Computed values

Q: What does r2SCAN give for scandium platinum phosphide (ScPt₇P₂) in I4/mmm?
A: The DOS(EF) (with SOC) is 0.26 per eV per atom and the SOC-corrected cohesive energy is 5.37 eV/atom.

Q: What does r2SCAN give for Ta₂CrFe intermetallic in Cmcm?
A: The DOS(EF) (with SOC) is 0.86 per eV per atom and the SOC-corrected cohesive energy is 5.70 eV/atom.

Task: estimate the r2SCAN result for HfZrCu₂Ga₂ intermetallic in P6̄m2.
Answer: DOS(EF) (with SOC) 0.23 per eV per atom

Q: What does r2SCAN give for nickel iron telluride (NiFeTe₃) in P6̄c2?
A: The DOS(EF) (with SOC) is 0.64 per eV per atom.

Task: estimate the r2SCAN result for hafnium nickel antimonide (HfNiSb) in P6̄m2.
Answer: DOS(EF) (with SOC) 0.69 per eV per atom

Task: estimate the r2SCAN result for Mg₂RhPt intermetallic in Fm3̄m.
Answer: DOS(EF) (with SOC) 0.33 per eV per atom and SOC-corrected cohesive energy 4.17 eV/atom

Task: estimate the r2SCAN result for TiPd₂Pt₃ intermetallic in Cmmm.
Answer: DOS(EF) (with SOC) 0.67 per eV per atom

Task: estimate the r2SCAN result for Ba₂Au intermetallic in Fm3̄m.
Answer: DOS(EF) (with SOC) 1.40 per eV per atom